Computed values

DFT (r2SCAN) run on Y2Cr4Ga3C3 [C2/c] finished: single-crystal elastic constant C46 = -0.1 GPa
DFT (r2SCAN) run on Zr2RuRh [P4/mmm] finished: DOS at the Fermi level = 0.69 per eV per atom
hybrid DFT (HSE06) run on K2YO6I [Fm-3m] finished: computed band-gap energy = 4.40 eV
r²SCAN+rVV10 run on Li4CuZnGe2 [P-4m2], (101) face, another cut finished: surface energy σ = 0.99 J m-2
DFT (r2SCAN) run on Ba2Zn4In3Sn [P-4m2] finished: λ_dip (reflectance) = 520 nm, reflectivity at the dip wavelength = 54 %
hybrid DFT (HSE06) run on C6H12CaN4O9S2 [P-1] finished: computed minimum vertical gap between the valence and conduction bands = 5.94 eV, computed energy gap including spin-orbit interaction = 5.94 eV
r²SCAN + spin-orbit coupling run on Sb2Se2S [R-3m], p-type transport (remark: The undoped crystal's own electrons and holes change the coefficient by 10 μV/K or more up to 10¹⁸ per cm³ at 300 K, up to 10¹⁹ at 600 K and up to 10²⁰ at 900 K, and the second set's often at heavier doping and lower temperature too. Those values hang on the gap, and on giving electrons and holes the same relaxation time. r2SCAN usually makes a gap too narrow. HSE06 gives these bands a gap of 0.18 eV) finished: maximum S²σ/τ at 300 K = 22 ×10¹⁰ W/(m K² s), maximum S²σ/τ at 600 K = 51 ×10¹⁰ W/(m K² s)
DFT (r2SCAN) run on CdCoIO6 [P312] finished: conduction-band effective mass parallel to the ab plane = 0.51 m0, m_e* along c = 0.42 m0
hybrid DFT (HSE06) run on KAgZn3O4 [Cm] finished: shortest Ag–X distance (X in the first shell) = 2.197 Å, maximum distance from Ag to its first-shell neighbors = 2.338 Å
r²SCAN+rVV10 run on MnInSn2Se5 [Cmc21] finished: ħω_p = 1.01 eV, square root of the mean-square Fermi velocity = 2.68 ×10⁵ m/s, λ × ρ_0 = 137 ×10⁻¹⁶ Ω m², minimum plasma frequency = 0.36 eV, Drude plasma energy (maximum over directions) = 1.30 eV, product of bulk resistivity and mean free path (ρ_0λ) along the optimal axis = 83.9 ×10⁻¹⁶ Ω m²
hybrid DFT (HSE06) run on BaZn2Ti2O7 [Imm2] finished: electronic dielectric constant = 4.22, RI = 2.06, optical anisotropy Δn = 0.158, R (below E_g) = 0.119, electronic polarizability α_e = 18.7 Å³ per formula unit
r²SCAN+U shifted to the HSE06 gap run on CaNiF5 [P21/c] finished: photon energy hν at the 1 per micron onset of direct absorption = 3.75 eV, computed absorption onset relative to the band gap = 0.24 eV, photon energy hν at the 10 per micron onset of direct absorption = 5.16 eV, linear absorption coefficient (direct transitions, 589 nm) = 0.00 per μm, ideal solar cell efficiency for a 0.5 μm thick absorber with direct absorption only = 0.5 %
PBEsol+DMFT run on Ti3SnH [Pm-3m], neutral V_H, 35-atom cell finished: largest persistent d-electron local moment in the paramagnet = 0.368 μB, largest equal-time local magnetic moment of any d shell = 1.683 μB
r²SCAN+U run on Fr3MoF7 [P4/mbm] finished: cell volume per atom = 22.2 A^3/atom
r²SCAN+rVV10 run on H3BO3 [P32] finished: E_hull = 0.0 meV per atom, energy of cohesion = 4.76 eV/atom, crystal density = 1.68 g/cc; vs measured: H3BO3 (P-1): cohesive energy 4.527 eV per atom (298.15 K, enthalpy of atomisation at 298 K), density 1.46 g/cm³ (293 K)
DFT (r2SCAN) run on CuPtF6 [Cc], at 600 K finished: frequency ω at which the normalized cumulative κ_L of 100 nm grains reaches 50% = 58 cm⁻¹, frequency ω at which the normalized cumulative κ_L of 100 nm grains reaches 90% = 175 cm⁻¹